Computed values

- Dy<sub>2</sub>Er<sub>3</sub>S<sub>7</sub> in C2/m, no. 12: r2SCAN (remark: 4f moments left out) net magnetic moment μ 0.00 Bohr magnetons per atom
- LaUO<sub>2</sub>Cl<sub>2</sub> in P4mm, no. 99: r²SCAN+U net magnetic moment μ 0.00 Bohr magnetons per atom
- AlCr<sub>2</sub>VS<sub>6</sub> in R3, no. 146: r2SCAN net magnetic moment μ 0.80 Bohr magnetons per atom
- HgMnS<sub>2</sub> in C2/m, no. 12: r2SCAN net magnetic moment μ 0.00 Bohr magnetons per atom